Cu(100)/PdSe<sub>2</sub>(001) was studied in r2SCAN+rVV10 (remark: this method failed a lab check: work of separation), where its work of separation W<sub>sep</sub> equals 1.49 J/m². Nb<sub>3</sub>Au(111)/Pd(111) was studied in r2SCAN+rVV10, where its work of separation W<sub>sep</sub> equals 4.66 J/m², its shortest interfacial contact distance equals 2.53 Å and its contact potential equals -1.37 eV. Within r2SCAN+rVV10, Fm-3m LaSb(100) on C2/c YNbO4(010) (remark: this method failed a lab check: work of separation) is found to have a work of separation W<sub>sep</sub> of 0.69 J/m². AuSn(10-11)/SnO<sub>2</sub>(100), fit 2 was studied in r2SCAN+rVV10 (remark: this method failed a lab check: work of separation), where its work of separation W<sub>sep</sub> equals 0.958 J/m². tetragonal MoO<sub>2</sub>(101)/BaMoO<sub>3</sub>(111) was studied in r2SCAN+rVV10, where its work of separation W<sub>sep</sub> equals 2.91 J/m² and its shortest interfacial contact distance equals 1.96 Å. CuAlTe<sub>2</sub>(110)/Mg<sub>2</sub>GeO<sub>4</sub>(110) was studied in r2SCAN+rVV10, where its work of separation W<sub>sep</sub> equals 1.37 J/m², its shortest interfacial contact distance equals 1.73 Å and its dipole-induced potential shift at the interface equals -0.07 eV. Within r2SCAN+rVV10, P63mc ZnO(11-20) on Cmcm InVO4(011) is found to have a work of separation W<sub>sep</sub> of 0.96 J/m², a shortest interfacial contact distance of 2.00 Å and a dipole-induced potential shift at the interface of -0.75 eV. Within r2SCAN+rVV10, Bi(0001)/RbHoS<sub>2</sub>(10-14) (remark: this method failed a lab check: work of separation) is found to have a work of separation W<sub>sep</sub> of 0.31 J/m².